Simulation summary

With WC, we obtain for TiFe2Zn in P4/mmm, no. 123 (on the lattice of TiFe2Cd) (remark: doubtful) a total magnetic moment per atom of 0.9 Bohr magnetons per atom.

Calculations on Nb6Sb2H in P-4m2, no. 115 with r2SCAN meta-GGA yield a total magnetic moment per atom of 0.0 Bohr magnetons per atom.

Calculations on La4Ti5Si4O22 in C2/m, no. 12 with r²SCAN+U yield a total magnetic moment per atom of 0.1 Bohr magnetons per atom.

With r2SCAN meta-GGA, we obtain for V2Fe3Ni4 in C2/m a total magnetic moment per atom of 0.7 Bohr magnetons per atom.

With PBEsol+SOC, we obtain for CsCrP2S7 in C2 a total magnetic moment per atom of 0.3 Bohr magnetons per atom.

Calculations on LiGdMnO3 in Cmcm, no. 63 with r²SCAN+U yield a total magnetic moment per atom of 0.3 Bohr magnetons per atom.

With BEEF-vdW, we obtain for CrWN2 in R3m, no. 160 (remark: not the ground state) a total magnetic moment per atom of 0.6 Bohr magnetons per atom.

With r2SCAN meta-GGA, we obtain for Ca2YbBN3 in P4/mmm, no. 123 a total magnetic moment per atom of 0.0 Bohr magnetons per atom.

Calculations on Ni3Co2 in Cmmm, no. 65 (on the lattice of Rh3Co2) with BEEF-vdW yield a total magnetic moment per atom of 1.1 Bohr magnetons per atom.

Calculations on Na4FeRhO6 in C2 with r²SCAN+U yield a total magnetic moment per atom of 0.2 Bohr magnetons per atom.

Calculations on the (001) facet of FeTeO3F in P21/c, no. 14 (18.5 Å film) with HSE12s (remark: not the ground state) yield a total magnetic moment per atom of 0.8 Bohr magnetons per atom.

With TASK, we obtain for NaScMnCl6 in P312, no. 149 a total magnetic moment per atom of 0.6 Bohr magnetons per atom.

Calculations on TlPuO3(SeO3) in P1, no. 1 with r²SCAN+U yield a total magnetic moment per atom of 0.0 Bohr magnetons per atom.

Calculations on Y15HfO24 in C2 with r2SCAN meta-GGA yield a total magnetic moment per atom of 0.0 Bohr magnetons per atom.

Calculations on Rb2CeScSe4 in P2/m with r²SCAN+rVV10 yield a total magnetic moment per atom of 0.1 Bohr magnetons per atom.

Calculations on Ni6GaGe in P4/mmm with r2SCAN meta-GGA yield a total magnetic moment per atom of 0.2 Bohr magnetons per atom.